DFT results

According to DFT-r2SCAN, FeB-type LaSi (space group Pnma) has a mean linear thermal expansion (100 K) of 6.2 ppm/K, a mean linear thermal expansion (200 K) of 9.0 ppm/K, a mean linear thermal expansion (300 K) of 9.9 ppm/K, a mean linear thermal expansion (400 K) of 10.2 ppm/K, a mean linear thermal expansion (500 K) of 10.4 ppm/K and a mean linear thermal expansion (700 K) of 10.6 ppm/K. When it is measured, the linear thermal expansion coefficient is 8.3 10⁻⁶/K (293 to 793 K).
According to r2SCAN+rVV10, cubic ordered ZnTe₀.₇₅Se₀.₂₅ (space group P4̄3m, No. 215) has a mean linear thermal expansion (100 K) of 4.9 ppm/K, a mean linear thermal expansion (200 K) of 7.6 ppm/K, a mean linear thermal expansion (300 K) of 8.3 ppm/K, a mean linear thermal expansion (400 K) of 8.5 ppm/K, a mean linear thermal expansion (500 K) of 8.7 ppm/K and a mean linear thermal expansion (700 K) of 8.8 ppm/K.
At the DFT-r2SCAN level, tetragonal CaAg₂Ge₂ (space group I4/mmm, No. 139) shows a mean linear thermal expansion (100 K) of 14.4 ppm/K, a mean linear thermal expansion (200 K) of 17.7 ppm/K, a mean linear thermal expansion (300 K) of 18.5 ppm/K, a mean linear thermal expansion (400 K) of 18.8 ppm/K, a mean linear thermal expansion (500 K) of 19.0 ppm/K and a mean linear thermal expansion (700 K) of 19.2 ppm/K.
At the DFT-r2SCAN level, AlB2-type YB2 (space group P6/mmm) shows a mean linear thermal expansion (100 K) of 2.0 ppm/K, a mean linear thermal expansion (200 K) of 4.9 ppm/K, a mean linear thermal expansion (300 K) of 6.7 ppm/K, a mean linear thermal expansion (400 K) of 7.7 ppm/K, a mean linear thermal expansion (500 K) of 8.2 ppm/K and a mean linear thermal expansion (700 K) of 8.8 ppm/K. Experimentally, it has a linear thermal expansion coefficient of 9.4 10⁻⁶/K (AlB2 type, along a, 293 to 873 K).
According to r2SCAN+rVV10, tetragonal Hf₃Te₂ (space group I4/mmm, No. 139) has a mean linear thermal expansion (1000 K) of 10.5 ppm/K and a mean linear thermal expansion (1300 K) of 10.5 ppm/K.
At the DFT-r2SCAN level, bixbyite La₂O₃ shows a mean linear thermal expansion (100 K) of 3.3 ppm/K, a mean linear thermal expansion (200 K) of 6.4 ppm/K, a mean linear thermal expansion (300 K) of 7.5 ppm/K, a mean linear thermal expansion (400 K) of 8.0 ppm/K, a mean linear thermal expansion (500 K) of 8.3 ppm/K and a mean linear thermal expansion (700 K) of 8.5 ppm/K. As measured, La2O3 (P-3m1) has a linear thermal expansion coefficient of 11.9 10⁻⁶/K (298 to 1053 K).